DFT results

We ran HSE06 on Sn2Pb3Si3 (Amm2) and found that its unit cell volume is 493.4 Å³, its number of formula units Z is 2 and its volume per atom is 30.84 Å³.
When Ba3PI2 (C2/m) is calculated with r2SCAN+rVV10, the unit-cell volume is 960.2 Å³, the number of atoms in the cell is 24 and the volume per atom is 40.01 Å³.
When Nb2AgCu3 (P3m1) is calculated with GGA-PBEsol, the cell volume V is 87.23 Å³ and the number of formula units Z is 1.
We ran r²SCAN on Mo4GaPbC2 (P-6m2) and found that its conventional cell volume is 115.0 Å³, its number of atoms in the cell is 8 and its volume per atom is 14.37 Å³.
We ran r2SCAN+rVV10 on Li2CeBr4Cl2 (C2/m) and found that its volume of the unit cell (18 atoms) is 487.1 Å³.
When zinc-blende GaSb (F-43m) is calculated with GGA-PBEsol, the cell volume (Z = 4) is 228.3 Å³.
When NiPt5Cu4 (P4/mmm) is calculated with GGA-PBEsol, the unit cell volume is 131.9 Å³ and the number of atoms in the cell is 10.
We ran SevenNet-l3i5 (machine-learned potential) on RuMoCN (P3m1) and found that its unit cell volume is 84.60 Å³ and its number of atoms in the cell is 8.
When α-manganese molybdate is calculated with revTPSS, the cell volume is 681.6 Å³ and the number of formula units Z is 8.
We ran r2SCAN+rVV10 on niobium monoxide (NbO) (Pm-3m) and found that its cell volume V is 74.60 Å³ and its number of formula units Z is 3.
We ran vdW-DF-C09 on double perovskite strontium aluminum tantalate (Fm-3m) and found that its cell volume is 473.7 Å³ and its number of atoms in the cell is 40.
We ran r²SCAN on α-MoB2 (P6/mmm) and found that its unit cell volume (Z = 1) is 26.21 Å³.
When Cs2YCuBr6 (Cm) is calculated with r²SCAN, the cell volume V (20 atoms) is 693.0 Å³ and the volume per atom is 34.65 Å³.
When Pd2InGa (P4/mmm) is calculated with PET-MAD-S 1.6 (machine-learned potential), the unit cell volume (4 atoms) is 63.92 Å³ and the volume per atom is 15.98 Å³.
We ran PET-OMat-S (machine-learned potential) on CsYMg8 (C2/m) and found that its cell volume is 599.9 Å³ and its number of formula units Z is 2.
We ran GGA-PBE on Ga2NP (R3m) and found that its volume of the conventional unit cell (hexagonal axes) is 194.0 Å³ and its number of atoms in the cell is 12.